Computed values

Task: estimate the r2SCAN+rVV10 result for TcF6 (space group Pnma).
Answer: average partial charge on technetium by Bader partitioning 2.96 e and average partial charge on fluorine by Bader partitioning -0.49 e

Q: What does r2SCAN+rVV10 give for BaPb₂(BO₃)₂ (space group P3̄)?
A: The effective mass of holes in the a–b plane is 5.2 m0 and the c-axis hole effective mass is 3.9 m0.